Within HSE06, C on the Zn site (CZn) in a-In0.1429Ga0.1429Zn0.1429O0.5714 (remark: this method missed its lab check; a learned potential made the glass; only 3 of 6 sites gave a value) is found to have a σ[ε_vert(0→+1) − E_VBM] over sites of 0.15 eV.

Interstitial C (C_i) in a-Zr0.3333O0.6667 was studied in HSE06 (remark: this method missed its lab check; a learned potential made the glass), where its σ[ε_vert(+3→+4) − E_VBM] over sites equals 0.95 eV, its σ[ε_vert(+3→+2) − E_VBM] over sites equals 0.33 eV, its σ[ε_vert(+1→+2) − E_VBM] over sites equals 0.70 eV, its σ[ε_vert(+1→0) − E_VBM] over sites equals 0.39 eV, its σ[ε_vert(0→+1) − E_VBM] over sites equals 0.54 eV and its σ[ε_vert(-1→0) − E_VBM] over sites equals 0.34 eV.

Electrons trapped by the film itself in a-Si0.3636N0.1818O0.4545 was studied in HSE06 (remark: this method missed its lab check in oxides; a learned potential made the glass; HSE06 spreads holes too much in silica; often inside a band), where its σ[ε_vert(-1→-2) − E_VBM] over sites equals 0.89 eV.

Within HSE06, Cr on Hf's site in amorphous HfO2 (remark: this method missed its lab check; a learned potential made the glass; often inside a band) is found to have a σ[ε_vert(0→+1) − E_VBM] over sites of 0.36 eV.

Within HSE06, In on the Al site (InAl) in a-Al0.25Si0.125O0.625 (remark: this method missed its lab check; a learned potential made the glass; HSE06 spreads holes too much in silica) is found to have a σ[ε_vert(-1→0) − E_VBM] over sites of 0.58 eV and a σ[ε_vert(-2→-1) − E_VBM] over sites of 0.56 eV.

An O monovacancy (VO) in a-La0.4O0.6 was studied in HSE06 (remark: this method missed its lab check; a learned potential made the glass; only 5 of 11 sites gave a value), where its σ[ε_vert(+2→+1) − E_VBM] over sites equals 0.32 eV and its σ[ε_vert(-2→-1) − E_VBM] over sites equals 0.13 eV.

Within HSE06, Fe on the Ga site (FeGa) in a-Ga0.4O0.6 (remark: this method missed its lab check; a learned potential made the glass) is found to have a σ[ε_vert(+1→0) − E_VBM] over sites of 0.50 eV and a σ[ε_vert(-1→0) − E_VBM] over sites of 0.15 eV.

Interstitial Ni (Ni_i) in a-In0.4O0.6 was studied in HSE06 (remark: this method missed its lab check; a learned potential made the glass; often inside a band), where its σ[ε_vert(+2→+3) − E_VBM] over sites equals 0.20 eV.

Al on La's site in amorphous La2Si2O7 was studied in HSE06 (remark: this method missed its lab check; a learned potential made the glass; only 3 of 6 sites gave a value), where its σ[ε_vert(-1→0) − E_VBM] over sites equals 0.41 eV.

Within HSE06, Ce on the Si site (CeSi) in a-Na0.2222Si0.2222O0.5556 (remark: this method missed its lab check; a learned potential made the glass; HSE06 spreads holes too much in silica) is found to have a σ[ε_vert(0→-1) − E_VBM] over sites of 0.59 eV and a σ[ε_vert(-1→0) − E_VBM] over sites of 0.57 eV.

Within HSE06, Nb on the Al site (NbAl) in a-Al0.25Hf0.125O0.625 (remark: this method missed its lab check; a learned potential made the glass; only 3 of 6 sites gave a value; often inside a band) is found to have a σ[ε_vert(0→-1) − E_VBM] over sites of 0.22 eV.

Within HSE06, a Si-on-O antisite (SiO) in a-Si0.3333O0.6667 (remark: this method missed its lab check; a learned potential made the glass; HSE06 spreads holes too much in silica; often inside a band) is found to have a σ[ε_vert(0→-1) − E_VBM] over sites of 0.45 eV and a σ[ε_vert(-1→-2) − E_VBM] over sites of 0.15 eV.